Computed values

DFT-r2SCAN gives the palladium aluminum selenide Pd<sub>8</sub>Al<sub>2</sub>Se in #123 a mean Pd Bader volume of 17.0 Å³, a mean Al Bader volume of 7.3 Å³ and a mean Se Bader volume of 16.8 Å³. DFT-r2SCAN predicts that Al<sub>12</sub>CaSi<sub>4</sub>O<sub>27</sub> in #147 has a mean Ca Bader volume of 12.2 Å³, a mean Al Bader volume of 3.2 Å³, a mean Si Bader volume of 2.6 Å³ and a mean O Bader volume of 12.2 Å³. r2SCAN+U+rVV10 predicts that the rubidium mercury manganese bromide Rb<sub>2</sub>HgMnBr<sub>6</sub> in #12 has a mean Rb Bader volume of 29.3 Å³, a mean Hg Bader volume of 20.9 Å³, a mean Mn Bader volume of 12.1 Å³ and a mean Br Bader volume of 36.8 Å³. DFT-r2SCAN predicts that Ca<sub>2</sub>Pt<sub>2</sub>Cu intermetallic in #15 has a mean Ca Bader volume of 13.7 Å³, a mean Pt Bader volume of 27.8 Å³ and a mean Cu Bader volume of 18.7 Å³. DFT-r2SCAN predicts that Y10In3Bi3 in P-62m has a mean Y Bader volume of 21.1 Å³, a mean In Bader volume of 42.7 Å³ and a mean Bi Bader volume of 43.2 Å³. DFT-r2SCAN gives ThAl<sub>3</sub> intermetallic in #194 a mean Th Bader volume of 25.6 Å³ and a mean Al Bader volume of 19.8 Å³. DFT-r2SCAN gives Y2PdO4 in Pbca a mean Y Bader volume of 12.3 Å³, a mean Pd Bader volume of 16.9 Å³ and a mean O Bader volume of 12.6 Å³. DFT-r2SCAN gives TiNb<sub>6</sub>In<sub>2</sub> intermetallic in #12 a mean Ti Bader volume of 12.3 Å³, a mean Nb Bader volume of 18.8 Å³ and a mean In Bader volume of 21.7 Å³.